Simulation summary

Q: What does DFT (PBEsol) give for TiSiC$_{2}$ [P3m1]?
A: The cell volume V is 138.9 Å³ and the number of atoms in the cell is 12.

Q: What does HSE06 hybrid DFT give for Mn4AgC2As [P-6m2] (remark: doubtful)?
A: The volume of the conventional unit cell (8 atoms) is 107.2 Å³.

Q: What does r2SCAN meta-GGA give for Ti$_{4}$FeGe$_{3}$ [I4/mcm]?
A: The cell volume V is 485.4 Å³ and the number of atoms in the cell is 32.

Task: estimate the r²SCAN+SOC result for Sn$_{5}$Si$_{2}$C [P3m1].
Answer: unit cell volume (8 atoms) 209.4 Å³ and volume per atom 26.17 Å³

Task: estimate the optB88-vdW result for Ti$_{2}$NiCN$_{2}$ [P3m1].
Answer: unit cell volume 61.25 Å³ and number of formula units Z 1

Q: What does r2SCAN meta-GGA give for K$_{5}$Ni$_{4}$Fe$_{2}$O$_{16}$ [P$\bar{3}$m1]?
A: The unit cell volume is 412.8 Å³, the number of atoms in the cell is 27 and the volume per atom is 15.29 Å³.

Task: estimate the PET-MAD-S 1.6 (machine-learned potential) result for Ni$_{9}$BiSb$_{2}$O$_{3}$ [P$\bar{3}$m1].
Answer: unit cell volume (Z = 1) 185.0 Å³ and volume per atom 12.33 Å³

Task: estimate the r2SCAN meta-GGA result for GdCo4B [P6/mmm].
Answer: unit-cell volume 149.3 Å³ and number of atoms in the cell 12

Task: estimate the SG4 result for MgSi$_{2}$O$_{5}$ [Cmcm].
Answer: cell volume V 302.0 Å³, number of atoms in the cell 32 and volume per atom 9.438 Å³

Q: What does HSEsol give for KInS2 [I4/mcm]?
A: The unit cell volume is 395.5 Å³ and the number of formula units Z is 4.

Q: What does EAM (force field) give for Fe$_{2}$Co [I4/mmm]?
A: The unit cell volume is 68.83 Å³, the number of atoms in the cell is 6 and the volume per atom is 11.47 Å³.

Q: What does GFN1-xTB (tight binding) give for In$_{3}$Ga$_{2}$AlN$_{6}$ [P3m1]?
A: The volume of the unit cell is 178.9 Å³ and the number of formula units Z is 1.

Task: estimate the PET-OMat-S (machine-learned potential) result for Sr$_{2}$HfTiO$_{6}$ [P4/mmm].
Answer: unit cell volume 132.2 Å³ and number of formula units Z 1

Q: What does BLYP give for ReB$_{3}$ [R$\bar{3}$m]?
A: The unit-cell volume (hexagonal axes) is 228.1 Å³, the number of atoms in the cell is 24 and the volume per atom is 9.505 Å³.

Task: estimate the r2SCAN meta-GGA result for MgPdO$_{3}$ [R3c].
Answer: cell volume V (hexagonal axes, 30 atoms) 310.2 Å³

Task: estimate the DFT-LDA result for GeBi$_{2}$Se$_{2}$Te$_{2}$ [R3m].
Answer: unit cell volume (hexagonal axes) 593.7 Å³, number of atoms in the cell 21 and volume per atom 28.27 Å³

Task: estimate the SevenNet-l3i5 (machine-learned potential) result for AgCuSn$_{2}$ [Pmma].
Answer: conventional cell volume (Z = 2) 173.0 Å³

Q: What does HSEsol give for PdHfSe$_{2}$ [P$\bar{3}$m1]?
A: The cell volume (Z = 1) is 76.32 Å³.

Task: estimate the optB86b-vdW result for USi$_{2}$ [I4$_{1}$/amd].
Answer: cell volume (12 atoms) 214.4 Å³

Task: estimate the r2SCAN meta-GGA result for Mg$_{6}$PdAu [I4/mmm].
Answer: volume of the conventional unit cell (16 atoms) 307.4 Å³

Task: estimate the r2SCAN meta-GGA result for Hf3Mn2In3 [P-62m].
Answer: unit cell volume (8 atoms) 158.0 Å³ and volume per atom 19.75 Å³

Task: estimate the vdW-DF3-opt1 result for Ba$_{2}$C$_{3}$ [Pnnm].
Answer: volume of the conventional unit cell 228.5 Å³, number of atoms in the cell 10 and volume per atom 22.85 Å³

Q: What does DFT (PBE) give for Li$_{2}$NbBiO$_{6}$ [R$\bar{3}$]?
A: The unit cell volume (hexagonal axes, Z = 3) is 347.4 Å³.

Task: estimate the r²SCAN+D3(BJ) result for C7H4Br2O [P21/m].
Answer: cell volume (Z = 2) 355.1 Å³